DFT results

DFT-r2SCAN predicts that intermetallic GdFe4Al8 (#139) has a lightness (L*) of 75, an a* (CIELAB colour) of 3, a colour coordinate b* of 1 and a CIELAB chroma C* of 3.
DFT-r2SCAN predicts that Y2RhGe3 (yttrium rhodium germanide) (#25) has a lightness (L*) of 77, an a* (CIELAB colour) of -1, a colour coordinate b* of 5 and a CIELAB chroma C* of 6.
DFT-r2SCAN predicts that Y4Pt2O (yttrium platinum oxide) (#11) has a lightness (L*) of 74, an a* (CIELAB colour) of 4, a colour coordinate b* of 16 and a CIELAB chroma C* of 17.
DFT-r2SCAN predicts that W5Ge3 (tungsten germanide) (#140) has a lightness (L*) of 77, an a* (CIELAB colour) of 2, a colour coordinate b* of -2 and a CIELAB chroma C* of 3.
DFT-r2SCAN gives CsMn(CN)3 (#225) a lightness (L*) of 33, an a* (CIELAB colour) of -3, a colour coordinate b* of -11 and a CIELAB chroma C* of 12.
DFT-r2SCAN gives Sc5AsSe4 (Immm) a lightness (L*) of 46, an a* (CIELAB colour) of 23, a colour coordinate b* of -11 and a CIELAB chroma C* of 25.
DFT-r2SCAN gives intermetallic LiPd6Pt (#225) a lightness (L*) of 87, an a* (CIELAB colour) of 4, a colour coordinate b* of 3 and a CIELAB chroma C* of 5.
DFT-r2SCAN predicts that Pu2Os3Si (R-3m) has a lightness (L*) of 82, an a* (CIELAB colour) of 2, a colour coordinate b* of 5 and a CIELAB chroma C* of 5.
r2SCAN+rVV10 gives Ag3TiSe4 (silver titanium selenide) (#215) a lightness (L*) of 53, an a* (CIELAB colour) of -8, a colour coordinate b* of -10 and a CIELAB chroma C* of 13.
r2SCAN+rVV10 predicts that BaCaLa2Te4 (barium calcium lanthanum telluride) (#10) has a lightness (L*) of 43, an a* (CIELAB colour) of 3, a colour coordinate b* of -17 and a CIELAB chroma C* of 17.
DFT-r2SCAN gives intermetallic Ni2RuIrAl4 (#166) a lightness (L*) of 75, an a* (CIELAB colour) of 0.00, a colour coordinate b* of 8 and a CIELAB chroma C* of 8.
DFT-r2SCAN predicts that TaPt5Zn4 (P4/mmm) has a lightness (L*) of 82, an a* (CIELAB colour) of -1, a colour coordinate b* of 6 and a CIELAB chroma C* of 6.